First-principles data

According to HSE06, a vacancy–fluorine defect pair (V<sub>Mo</sub>–F<sub>S</sub>) in 2H-MoS<sub>2</sub> (remark: F_S–v_Mo(-3) may not be converged; at or just beyond a band edge in HSE06) has a (2-/3-) CTL above the VBM of 1.45 eV and a (2-/3-) CTL below the CBM of -0.01 eV. At the r²SCAN with HSE06 band edges level, a titanium self-interstitial (Ti<sub>i</sub>) in orthorhombic Y<sub>2</sub>TiO<sub>5</sub> (Pnma) (remark: further charges may be stable) shows a (4+/3+) CTL above the VBM of 2.54 eV, a (4+/3+) CTL below the CBM of 2.64 eV, a (3+/2+) CTL above the VBM of 3.22 eV, a (3+/2+) CTL below the CBM of 1.97 eV, a (2+/+) CTL above the VBM of 3.90 eV and a (2+/+) CTL below the CBM of 1.29 eV. At the HSE06 level, interstitial Ti in Pb2Ti3O8 (C2/m) shows a (4+/3+) CTL above the VBM of 1.92 eV and a (4+/3+) CTL below the CBM of 0.89 eV. According to DD-RSH-CAM, a lithium substitutional on zinc (Li<sub>Zn</sub>) in orthorhombic Hg<sub>2</sub>ZnS<sub>3</sub> (Cmc2<sub>1</sub>) has a (+/-) CTL above the VBM of 0.59 eV and a (+/-) CTL below the CBM of 1.00 eV. According to r²SCAN with HSE06 band edges, a palladium-on-lanthanum antisite defect (Pd<sub>La</sub>) in tetragonal La<sub>2</sub>Pd<sub>2</sub>O<sub>5</sub> (P4<sub>2</sub>/m) (remark: further charges may be stable) has a (0/-) CTL above the VBM of 0.75 eV and a (0/-) CTL below the CBM of 2.12 eV. According to r²SCAN with HSE06 band edges, O on P's site in Cd2GeP4 (Pnma) (site 4c at 0.1 0.25 0.96) has a (+/0) CTL above the VBM of 0.69 eV, a (+/0) CTL below the CBM of 0.57 eV, a (0/-) CTL above the VBM of 0.80 eV and a (0/-) CTL below the CBM of 0.47 eV. At the PBE0 level, a hydrogen–fluorine defect pair (H<sub>i</sub>–F<sub>O</sub>) in α-quartz SiO<sub>2</sub> (P3<sub>2</sub>21) shows a (2+/0) CTL above the VBM of 3.37 eV and a (0/2-) CTL above the VBM of 7.67 eV. According to r²SCAN with HSE06 band edges, interstitial H in Ba2SrTeO6 (R-3) has a (+/-) CTL above the VBM of 3.96 eV and a (+/-) CTL below the CBM of 1.32 eV. According to HSE06, a vacancy on the gallium sublattice (V<sub>Ga</sub>) in rhombohedral GaAl<sub>3</sub>O<sub>6</sub> (R-3) has a (2-/3-) CTL above the VBM of 2.27 eV and a (2-/3-) CTL below the CBM of 4.61 eV. According to r²SCAN with HSE06 band edges, a vacancy on the sulfur sublattice (V<sub>S</sub>) in cubic MgZn<sub>3</sub>S<sub>4</sub> (P-43m) has a (2+/0) CTL above the VBM of 1.89 eV, a (2+/0) CTL below the CBM of 1.68 eV, a (0/-) CTL above the VBM of 3.07 eV, a (0/-) CTL below the CBM of 0.50 eV, a (-/2-) CTL above the VBM of 3.46 eV and a (-/2-) CTL below the CBM of 0.11 eV. At the HSE06 level, O vacancy in BaSm2PtO5 (P4/mbm) (site 2b at 0 0 0.5) (remark: further charges may be stable; 4f levels left out) shows a (2+/0) CTL above the VBM of 1.86 eV and a (2+/0) CTL below the CBM of 2.04 eV. According to HSE06, P on Si's site in CaSiN2 (Pbca) (site 8c at 0.23 0.52 0.81) has a (+/-) CTL above the VBM of 4.07 eV and a (+/-) CTL below the CBM of 0.67 eV. At the r²SCAN with HSE06 band edges level, a titanium self-interstitial (Ti<sub>i</sub>) in orthorhombic perovskite CaTiO<sub>3</sub> (remark: further charges may be stable; By its imaginary polar vibration the perfect crystal would distort at 0 K, and these numbers are for the undistorted form) shows a (4+/3+) CTL above the VBM of 3.52 eV. According to r2SCAN, Cl on O's site next to Cu on Zn's site in wurtzite ZnO (P63mc) has a (+/0) CTL above the VBM of 1.07 eV. At the HSE06 level, a vacancy on the oxygen sublattice (V<sub>O</sub>) in orthorhombic Pb<sub>3</sub>ZrTi<sub>2</sub>O<sub>9</sub> (Pmm2) (site 1d at 0.5 0.5 0.11) (remark: further charges may be stable) shows a (2+/+) CTL above the VBM of 2.97 eV and a (2+/+) CTL below the CBM of 0.42 eV. At the r²SCAN with HSE06 band edges level, an indium substitutional on cadmium (In<sub>Cd</sub>) in monoclinic Cd(HF)(AsF<sub>6</sub>)<sub>2</sub> (P2<sub>1</sub>/c) shows a (+/0) CTL above the VBM of 5.52 eV, a (+/0) CTL below the CBM of 1.47 eV, a (0/-) CTL above the VBM of 5.53 eV and a (0/-) CTL below the CBM of 1.46 eV. According to r²SCAN with HSE06 band edges, a tin-on-magnesium antisite defect (Sn<sub>Mg</sub>) in tetragonal Ag<sub>2</sub>MgSnS<sub>4</sub> (I-4) (remark: further charges may be stable) has a (2+/+) CTL above the VBM of 0.93 eV, a (2+/+) CTL below the CBM of 1.00 eV, a (+/0) CTL above the VBM of 1.15 eV and a (+/0) CTL below the CBM of 0.78 eV. At the HSE06 level, interstitial hydrogen (H<sub>i</sub>) in rhombohedral Mg<sub>3</sub>TeO<sub>6</sub> (R-3) shows a (+/-) CTL above the VBM of 4.23 eV and a (+/-) CTL below the CBM of 0.87 eV. At the r²SCAN+rVV10 with HSE06 band edges level, a nitrogen substitutional on tellurium (N<sub>Te</sub>) in tetragonal Cu<sub>2</sub>BeSiTe<sub>4</sub> (I-42m) shows a (0/-) CTL above the VBM of 0.04 eV and a (0/-) CTL below the CBM of 0.78 eV. At the HSE06 level, an oxygen self-interstitial (O<sub>i</sub>) in triclinic Ga<sub>7</sub>AlO<sub>12</sub> (P-1) shows a (2+/+) CTL above the VBM of 0.61 eV, a (2+/+) CTL below the CBM of 3.77 eV, a (+/0) CTL above the VBM of 0.95 eV, a (+/0) CTL below the CBM of 3.43 eV, a (0/2-) CTL above the VBM of 3.35 eV and a (0/2-) CTL below the CBM of 1.03 eV. According to DD-RSH-CAM, F on Se's site in Ag2CdSiTeSe3 (Cm) (site 2a at 0.85 0 0.7) has a (+/0) CTL above the VBM of 1.50 eV and a (+/0) CTL below the CBM of 0.02 eV. At the r²SCAN+rVV10 with HSE06 band edges level, Nb vacancy in GeNb2Te4 (P21/c) (site 4e at 0.14 0.71 0.75) (remark: further charges may be stable) shows a (0/-) CTL above the VBM of 0.03 eV and a (0/-) CTL below the CBM of 0.21 eV. At the HSE06 level, F on Te's site in BaY2Te4 (Pnma) (site 4c at 0.37 0.25 0.53) shows a (+/0) CTL above the VBM of 1.38 eV and a (+/0) CTL below the CBM of 0.03 eV. According to HSE06, a cadmium self-interstitial (Cd<sub>i</sub>) in cubic MgCd<sub>3</sub>Te<sub>4</sub> (P-43m) (remark: further charges may be stable) has a (+/0) CTL above the VBM of 1.76 eV and a (+/0) CTL below the CBM of 0.23 eV. At the HSE06 level, N on O's site in tetragonal PbTiO3 (P4mm) (site 2c at 0.5 0 0.35) shows a (3+/2+) CTL above the VBM of 0.34 eV and a (3+/2+) CTL below the CBM of 2.78 eV. According to r²SCAN with HSE06 band edges, O vacancy in Li4WO5 (P-1) (site 2i at 0.28 0.01 0.25) (remark: further charges may be stable) has a (2+/+) CTL above the VBM of 3.77 eV, a (2+/+) CTL below the CBM of 1.29 eV, a (+/0) CTL above the VBM of 4.31 eV and a (+/0) CTL below the CBM of 0.75 eV. At the r²SCAN with HSE06 band edges level, a germanium-on-magnesium antisite defect (Ge<sub>Mg</sub>) in tetragonal Ag<sub>2</sub>MgGeO<sub>4</sub> (I-4) (remark: further charges may be stable) shows a (2+/+) CTL above the VBM of 1.79 eV, a (2+/+) CTL below the CBM of 0.19 eV and a (+/0) CTL below the CBM of 0.05 eV. According to HSE06, a chlorine substitutional on selenium (Cl<sub>Se</sub>) in triclinic InSe<sub>3</sub> (P1) (site 1a at 0.56 0.9 0.86) has a (+/-) CTL above the VBM of 1.07 eV and a (+/-) CTL below the CBM of 0.34 eV. According to r²SCAN with HSE06 band edges, a phosphorus substitutional on aluminum (P<sub>Al</sub>) in monoclinic Al<sub>7</sub>BN<sub>8</sub> (Cm) (site 4b at 0.26 0.25 0.51) (remark: further charges may be stable) has a (2+/0) CTL above the VBM of 4.20 eV, a (2+/0) CTL below the CBM of 0.89 eV, a (0/2-) CTL above the VBM of 4.38 eV and a (0/2-) CTL below the CBM of 0.71 eV. According to r²SCAN+rVV10 with HSE06 band edges, a vacancy on the gallium sublattice (V<sub>Ga</sub>) in monoclinic GaAlTe<sub>3</sub> (Cc) has a (+/0) CTL above the VBM of 0.29 eV, a (+/0) CTL below the CBM of 1.11 eV, a (0/-) CTL above the VBM of 0.48 eV, a (0/-) CTL below the CBM of 0.92 eV, a (2-/3-) CTL above the VBM of 1.29 eV and a (2-/3-) CTL below the CBM of 0.11 eV. According to HSE06, a niobium substitutional on molybdenum (Nb<sub>Mo</sub>) in 3R-MoSe<sub>2</sub> (R3m) has a (0/-) CTL above the VBM of 0.08 eV and a (0/-) CTL below the CBM of 1.33 eV. According to r²SCAN+rVV10 with HSE06 band edges, an indium substitutional on cadmium (In<sub>Cd</sub>) in rhombohedral CdGaSbS (R3m) (remark: further charges may be stable) has a (+/-) CTL above the VBM of 0.89 eV and a (+/-) CTL below the CBM of 0.02 eV.